compound; space group; case; theory; remark; result; experiment
AlB4N4As; I-4m2; -; PBEsol; -; average DOS within approximately ±0.4 eV of the Fermi level 0.045 states/eV per atom; -
(11-20)-oriented CaNbB4 surface; P6/mmm; 6.2 Å film; LDA; -; E_vac − E_F 3.54 eV; -
SrTa4O11; P6_322; Na_Ta (site 1 of 2), 1 in 8; r²SCAN+D3(BJ); -; "net μ_spin per cell 4 μ_B; largest on-site spin moment 0.502 μ_B"; -
KRuP; P4/nmm; -; r²SCAN+rVV10; -; "ħω_p (intraband, unscreened) 2.61 eV; minimum Drude plasma frequency over polarization directions 1.76 eV; lowest plasmon frequency 4.32 eV; transparency bandwidth above the plasmon resonance 0.00 eV; solar absorptance at zero transmittance 66 %; visible light transmittance of a 10 nm film 43 %"; -
Fm-3m Au(110) on I-42d CuAlTe2(110); -; -; r²SCAN+rVV10 with HSE06 band edges; this method failed a lab check: a barrier's change between two metals on one substrate; "electron barrier height 1.49 eV; hole barrier height 0.62 eV"; -
YCo4B; P6/mmm; -; r²SCAN; -; "slope of ln(magnetic moment) vs. ln(volume) 1.33; incompressibility K 164 GPa"; -
TcRh6Sn; P4/mmm; -; r²SCAN; -; "per-atom electron population of the occupied Tc(4d) states 5.9; E_F-referenced center of mass of the occupied Tc 4d partial DOS -3.29 eV; per-atom electron population of the occupied Rh(4d) states 8.2; E_F-referenced center of mass of the occupied Rh 4d partial DOS -3.02 eV; per-atom electron population of the occupied Sn(5s) states 1.3; E_F-referenced center of mass of the occupied Sn 5s partial DOS -8.43 eV"; -
CF-type CaAl2O4; -; -; HSEsol; -; theoretical bandgap energy 6.69 eV; -
Y6NiAs2; P-62m; -; r²SCAN; -; m(Ni) 0.22 μ_B; -
Ta2W2Nb; I4mm; -; r²SCAN; -; "ab-plane electron-phonon resistivity at 300 K 9.140 uOhm cm; phonon-induced electrical resistivity in the c direction at 300 K 14.39 uOhm cm; λ_ep 0.571; mean free path of electrons at 300 K 7.318 nm"; -
Y6Zn5Al; Cmmm; -; r²SCAN; -; atomic volume 22.8 Å^3/atom; -
Zr3Pd4Bi2Sb2; I-42m; -; r²SCAN; -; "magnitude of the Sb quadrupole coupling constant 71.1 MHz; maximum antimony nuclear quadrupole resonance (NQR) frequency 19.6 MHz"; -
Cd(VO)2(PO4)2; P21/c; -; r²SCAN+U; the magnetic order is undecided; "maximum atomic magnetic moment μ_max 0.73 μ_B; volume magnetization μ_0M 0.13 T; ferromagnetic stabilization energy relative to the lowest competing magnetic order 0.0 meV per magnetic atom"; -
α-BeO; -; B_Be-F_O pair; PBE0; "B_Be–F_O(-3) can rearrange into a lower defect; B_Be–F_O can rearrange into a lower defect"; pair binding energy (B_Be^{2-} + F_O^{-} -> (B_Be–F_O)^{3-}, energy cost of separating the pair) 2.76 eV; -
Be3(SH)2Se2; Fdd2; Li_Be; the study of a defect (r²SCAN+rVV10, against HSE06's band edges, with one trapped carrier's self-interaction removed); -; formation energy of the defect with the Fermi level at mid-gap, under growth conditions that favour it -0.14 eV; -
K2Na3AuO4; C2/m; -; r²SCAN; -; C46 2.6 GPa; -
Cr3Co7Ga6; P-4m2; -; r²SCAN; -; "density ρ 8.64 g/cm^3; cohesion energy 3.89 eV/atom; DOS at the Fermi level 0.51 per eV per atom"; -
Ca2Au3Ga; Pmm2; -; r²SCAN; -; "⟨V_Bader⟩(Ca) 13.7 Å³; ⟨V_Bader⟩(Au) 28.4 Å³; ⟨V_Bader⟩(Ga) 20.9 Å³"; -
ZnTe; -; Co diffusing interstitially, 1+ charge state, unpaired electrons: 2; HSE06; "The search reached its limit of time before it had tried every likely hop, so a lower path is likelier than usual; this method missed its lab check"; energy barrier for migration in three dimensions 0.36 eV; -
PbZr3O2; P-4m2; -; r²SCAN+rVV10; -; "density ρ 8.40 g/cm^3; formation energy ΔE_cp relative to the most competing phases 98 meV per atom; cohesion energy 6.48 eV/atom; DOS at the Fermi level 0.25 per eV per atom"; -
ordered Mg0.125Cd0.875Te; F-43m; p-type carriers; HSE06+SOC; -; "thermoelectric power (TEP) at 600 K with doping of 1e+18 per cubic centimetre 567 uV/K; thermoelectric power (TEP) at 600 K with doping of 1e+19 per cubic centimetre 370 uV/K; thermoelectric power (TEP) at 600 K with doping of 1e+20 per cubic centimetre 185 uV/K; thermoelectric power (TEP) at 600 K with doping of 1e+21 per cubic centimetre 57 uV/K"; -
ordered Na0.5Li0.5YF4; Cmcm; electrons as charge carriers; r²SCAN+SOC; -; "thermoelectric power (TEP) at 600 K with doping of 1e+18 per cubic centimetre -529 uV/K; thermoelectric power (TEP) at 600 K with doping of 1e+19 per cubic centimetre -333 uV/K; thermoelectric power (TEP) at 600 K with doping of 1e+20 per cubic centimetre -151 uV/K; thermoelectric power (TEP) at 600 K with doping of 1e+21 per cubic centimetre -44 uV/K"; -
Mg4Pd15Zn; P4/mmm; -; r²SCAN; -; N(E_F) 0.93 per eV per atom; -
Sr23ScHf4O32; Cmmm; (110) surface; r²SCAN; -; surface energy σ 0.54 J m-2; -
CaY2ScBi4; P2/m; -; r²SCAN+rVV10; -; "imaginary dielectric function ε_2 (interband only) at 3 eV 11; imaginary dielectric function ε_2 (interband only) at 5 eV 9.5"; -
Sr3Au9Ga2; Immm; -; r²SCAN; -; "Sr-4d N(E_F) per eV per Sr atom 0.34; Au-5d N(E_F) per eV per Au atom 0.079; Ga-4s N(E_F) per eV per Ga atom 0.10; Ga-4p N(E_F) per eV per Ga atom 0.61"; -
TeS2; C2; +4.5% shear strain between [001] and [010]; r²SCAN+D3(BJ); doubtful: it relaxed to a cell whose proportions differ from the given one's by over 8%; lowest optical-branch frequency at the BZ center (negative for an imaginary mode) 126.6 cm⁻¹; -
AgPuTe2; P-42_1m; -; r²SCAN+rVV10 shifted to the HSE06 gap; -; "theoretical absorption onset relative to the band gap 0.27 eV; optical absorption edge at 10 μm⁻¹ (direct transitions only) 1.72 eV; optical absorption coefficient for vertical transitions at a wavelength of 589 nm 22 per μm; ideal solar cell efficiency for a 0.5 μm thick absorber with direct absorption only 25.5 %"; -
AgGa6Sn; P-1; -; r²SCAN; -; "C44 20.6 GPa; C55 22.0 GPa; C66 22.1 GPa; C14 -2.6 GPa; C15 7.8 GPa; C16 1.4 GPa"; -
zinc-blende MgS; -; -; r²SCAN; -; formation energy -1.65 eV/atom; MgS (rock salt, Fm-3m): formation enthalpy = -346 kJ/mol
ordered AgAlS0.5Te1.5; P1; P1 order with 42% unlike pairs; r²SCAN; -; theoretical bandgap energy 1.44 eV; -
Ba2ZnSe3; Pnma; -; r²SCAN+rVV10; -; "electron density-of-states effective mass 0.58 mₑ; effective conduction band density of states (300 K) 1.1e+19 per cm³; energy difference between the first and second conduction bands 0.00 eV; hole effective mass m_h* 1.1 mₑ; valence band DOS mass 1.5 mₑ; effective DOS N_v (T = 300 K) 4.5e+19 per cm³"; -